DFT results

In<sub>2</sub>Zn<sub>5</sub>Te<sub>8</sub> [I-4m2] by r2SCAN → hole mass (harmonic mean over directions) 0.299 m_e
ordered InSb<sub>0.5</sub>P<sub>0.5</sub>(110) surface [I-42d] by r2SCAN+rVV10 → surface energy 0.7 J/m2
SnSc<sub>3</sub>Na<sub>3</sub>Se<sub>8</sub> [R-3m] by r2SCAN+rVV10 → computed band gap 0.2 eV
YLaSe<sub>3</sub> [Pnma] by r2SCAN+rVV10 → mean on site force constant (La) 116 N/m, mean on site force constant (Y) 106 N/m, mean on site force constant (Se) 94 N/m
TiGeO<sub>4</sub> [P2/c] by r2SCAN → volume 10 Å³/atom
C4H2O4Pb [P21/c] by r2SCAN + spin-orbit coupling → valence spin splitting 0.00 meV, valence spin splitting coefficient α 0.00 eV Å, conduction spin splitting 0.00 meV, conduction spin splitting coefficient α 0.00 eV Å
VMnSe<sub>3</sub> [P2<sub>1</sub>/m], +2.25% biaxial strain in the (001) plane by LDA → magnetic moment 0.0 μB/atom
cubic antiperovskite Ca<sub>3</sub>GeO [Pm-3m], holes in the valence band by HSE06 + spin-orbit coupling → highest power factor over relaxation time (300 K) 5.3 ×10¹⁰ W/(m K² s), highest power factor over relaxation time (600 K) 18 ×10¹⁰ W/(m K² s), highest power factor over relaxation time (900 K) 35 ×10¹⁰ W/(m K² s)